formula & space group & method & result \\
\hline
aluminium phosphide & P6₃cm & r2SCAN meta-GGA & cell volume V 1115 Å³; number of formula units Z 18; volume per atom 30.97 Å³ \\
C₇H₅N₅O₃ & Pnma & r2SCAN+rVV10 & cell volume V (Z = 4) 813.6 Å³ \\
Mn₇Pd intermetallic & Im3̄m & LAK & conventional cell volume (Z = 2) 265.1 Å³ \\
Hf₆P₂As & P6̄2m & r2SCAN meta-GGA & volume of the conventional unit cell (Z = 1) 164.3 Å³; volume per atom 18.25 Å³ \\
SrCu3Si2 & P6/mmm & r2SCAN meta-GGA & unit cell volume (Z = 1) 96.21 Å³ \\
BiTeSe & C2/m & r2SCAN+rVV10 & volume of the unit cell 394.4 Å³; number of atoms in the cell 12; volume per atom 32.87 Å³ \\
ilmenite sodium antimonate & R3̄ & DFT (PBEsol) & conventional cell volume (hexagonal axes) 397.7 Å³; number of formula units Z 6 \\
Ge₂STe & P2₁/m & HSE06 hybrid DFT & conventional cell volume 198.5 Å³; number of formula units Z 2 \\
potassium iron(III) sulfate & P3̄ & r2SCAN+U & unit cell volume 161.8 Å³; number of formula units Z 1 \\
Sr4Pd4Au4As4Bi3Sb & I4mm & r2SCAN meta-GGA & unit cell volume 951.4 Å³; number of formula units Z 2 \\
gold aluminum telluride AuAlTe₂ & P1 & r2SCAN+rVV10 & volume of the conventional unit cell 244.4 Å³; number of atoms in the cell 8 \\
Ru₂CoAl₂ intermetallic & I4/mmm & r2SCAN+rVV10 & volume of the unit cell 132.1 Å³; number of formula units Z 2 \\